| Compound | Symmetry | Case | Functional | Remark | Result | measured |
|---|---|---|---|---|---|---|
| orthorhombic Sc2AgAl3 | Fmmm | - | DFT (r2SCAN) | - | Sc 3d PDOS at EF (states/eV/Sc atom) 1.11; Ag 4d PDOS at EF (states/eV/Ag atom) 0.10; Al 3p PDOS at EF (states/eV/Al atom) 0.30 | - |
| orthorhombic barium zinc fluoride (010) on a titanium dioxide (110) [P42/mnm] substrate | - | - | r2SCAN+rVV10 | - | interface separation energy 0.48 J m⁻²; closest atomic contact across the interface 2.12 Å; interface dipole potential -1.18 eV | - |
| tetragonal CoNi3Si8 | P4/mmm | partner: SrTiO3(001) | r2SCAN+rVV10 with HSE06's edges | - | n-type Schottky barrier height on SrTiO3(001) (r2SCAN+rVV10 with HSE06 band edges) 0.88 eV; hole barrier height Φh of the Schottky contact to SrTiO3(001), calculated with r2SCAN+rVV10 and HSE06 band-edge positions 2.48 eV | - |
| LaYPdGa | Amm2 | - | DFT (r2SCAN) | - | bare intraband plasma frequency ħω_p 2.92 eV; lowest principal unscreened plasma frequency 2.25 eV; energy of the lowest-lying plasmon 5.68 eV; plasmonic FOM (−Re ε/Im ε) at 633 nm 0.24; solar absorptivity of the opaque material 44 %; daylight transmittance of a 10 nm film 34 % | - |
| monoclinic ScTaS4 | P2/m | - | HSE06+D3 | - | computed VBM–CBM gap 0.74 eV | - |
| orthorhombic NaU2Se6 | Immm | - | r2SCAN+rVV10 | - | total magnetic moment per atom 0.00 Bohr magnetons per atom | - |
| monoclinic BiSb3S6 | Pm | - | rVV10 | - | wavenumber of the lowest-lying optical phonon at the Brillouin zone centre (negative if imaginary) 46.45 cm-1 | - |
| tetragonal Ca2Pt4GeAs3 | P-4m2 | - | DFT (r2SCAN) | - | 5d-projected electron count per Pt site in the occupied bands 9.0; band center ε_5d − EF of occupied Pt states -3.80 eV; 4s-projected electron count per Ge site in the occupied bands 1.6; band center ε_4s − EF of occupied Ge states -8.82 eV; 4p-projected electron count per Ge site in the occupied bands 2.9; band center ε_4p − EF of occupied Ge states -3.88 eV | - |
| rhombohedral Na2TlFeF6 | R3 | - | r2SCAN+U | - | avg. Bader charge (Na) 0.91 e; avg. Bader charge (Tl) 0.88 e; avg. Bader charge (Fe) 2.12 e; avg. Bader charge (F) -0.80 e | - |
| rock-salt calcium selenide | Fm-3m | - | hybrid DFT (HSE06) | - | polycrystalline shear modulus G 34.7 GPa; Young's modulus of a randomly oriented polycrystal 84.7 GPa; effective isotropic Poisson ratio 0.220; elastic tensor component C11 111 GPa; elastic tensor component C12 20.0 GPa; elastic tensor component C13 20.0 GPa | - |
| orthorhombic Y2NiB10 | Pbam | - | DFT (r2SCAN) | - | Im ε_inter at ħω = 0.5 eV 40; Im ε_inter at ħω = 0.75 eV 24; Im ε_inter at ħω = 1 eV 19; Im ε_inter at ħω = 1.25 eV 13; Im ε_inter at ħω = 1.5 eV 11; Im ε_inter at ħω = 2 eV 14 | - |
| rock-salt HfC | Fm-3m | - | r2SCANh | - | polycrystalline shear modulus G 202 GPa; Young's modulus of a randomly oriented polycrystal 477 GPa; effective isotropic Poisson ratio 0.181; elastic tensor component C11 530 GPa; elastic tensor component C12 109 GPa; elastic tensor component C13 109 GPa | shear modulus 193 GPa (B1 NaCl), Young's modulus 460 GPa, Poisson's ratio 0.18 (298 K), C11 500 GPa (B1 NaCl, 298 K), C12 114 GPa (B1 NaCl, 298 K) |
| rhombohedral AuInO2 | R-3m | - | r2SCAN, with a core hole | - | mean O 1s BE (with core hole) 529.98 eV; ΔEB of O 1s (max − min over sites) 0.00 eV | - |
| tetragonal MnCo2 | I4/mmm | - | DFT (r2SCAN) | - | real dielectric function ε1(633 nm) -2.5; imaginary part of the dielectric function at 633 nm 21 | - |
| Ca3Ag4Ga2 | C2/m | - | DFT (r2SCAN) | - | N(EF) 0.44 per eV per atom | - |
| hexagonal Zr5Al3N | P63/mcm | - | DFT (r2SCAN) | - | Im ε_inter at ħω = 3 eV 13; Im ε_inter at ħω = 5 eV 7.5 | - |
| Se2S | P21 | - | DFT (LDA) | - | computed VBM–CBM gap 1.28 eV | - |
| monoclinic lutetium tantalate (LuTaO4) | P21/c | - | DFT (r2SCAN) | - | effective mass of electrons along the ab-plane normal 0.92 m₀; me*[010] 3.6 m₀; electron effective mass along a 5.0 m₀ | - |
| CaAl2O4 | P21/c | Al on Ca's site, site 4e at 0.0 0.21 0.13 | r2SCAN with HSE06 band edges | - | PL band width W(300 K) for hole capture by the 0 state 0.84 eV | - |
| hexagonal CaAu4Zn6 | P-6m2 | - | DFT (r2SCAN) | metallic, and in good metals electrons carry most of the heat | bulk-to-shear modulus ratio 7.23; longitudinal elastic wave velocity (vl) 3.35 km s⁻¹; transverse elastic wave velocity vt 1.14 km s⁻¹; mean sound speed 1.30 km s⁻¹; characteristic Debye temperature Θ 148 K; minimum lattice thermal conductivity κ_min 0.46 W/m-K | - |
| rhombohedral Hf2Zr2C3O | R-3m | under 15 GPa | hybrid DFT (HSE06) | - | mean density of states in a window of roughly ±0.2 eV centred on EF 0.221 states/eV per atom | - |
| triclinic C26H36N2O6P2 | P-1 | - | r2SCAN+rVV10 shifted to the HSE06 gap | - | principal refractive index at 589 nm (21° from a) 1.57; RI at 589 nm (vibration direction 52° from b) 1.72; refractive index at 589 nm at 11° to the c axis 1.72 | - |
| Sc2MgAu2Zn2Al | P-4m2 | - | DFT (r2SCAN) | - | reflectivity at 450 nm 43 %; reflectivity at 550 nm 46 %; reflectivity at 633 nm 56 %; reflectivity at 650 nm 58 % | - |
| CaNi2Al | Pmmn | - | DFT (r2SCAN) | - | reflectivity at 450 nm 53 %; reflectivity at 550 nm 53 %; reflectivity at 633 nm 59 %; reflectivity at 650 nm 60 % | - |